Calculated properties

compound & symmetry & expt. & theory & remark & enthalpy of formation [eV atom⁻¹] \\
\hline
SnMg$_2$SiN$_4$ & I$\bar{4}$, No. 82 & - & PBEsol+D3 & - & -1.04 \\
skutterudite Ru$_4$CeP$_{12}$ & - & - & DFT-PBE & - & -0.71 \\
C$_{42}$H$_{24}$N$_4$ & P$\bar{1}$, No. 2 & - & r2SCAN+rVV10 & - & 0.10 \\
CeB$_4$ (cerium boride) & P4/mbm, No. 127 & - & DFT-HSE06 & - & -0.62 \\
CdH$_2$I$_5$ & P1, No. 1 & - & r2SCAN+rVV10 & - & -0.15 \\
Br$_2$F$_2$Ru & Cmmm & - & r2SCAN+rVV10 & not the ground state & -1.32 \\
In$_2$Sc$_2$Sb$_3$F$_3$ & C2, No. 5 & - & DFT-PBEsol & doubtful: it relaxed to a cell whose proportions differ from the given one's by over 8% & -1.53 \\
bixbyite Al$_2$O$_3$ & Ia$\bar{3}$, No. 206 & Al2O3 (α, R-3c): formation enthalpy = -1675.7 kJ/mol & DFT-r2SCAN & - & -3.27 \\
V-Pd-Zn compound VPd$_9$Zn$_2$ & P4/mmm, No. 123 & - & DFT-r2SCAN & - & -0.33 \\
Ti-Co-Ga compound Ti$_4$CoGa & P4/mcc, No. 124 & - & DFT-r2SCAN & - & -0.26 \\
SnHgS2 & C2 & - & RPA@r2SCAN & doubtful: it includes the strain energy of another functional's geometry & -0.32 \\
Ba11W4O23 & P1 & - & DFT-r2SCAN & - & -2.94 \\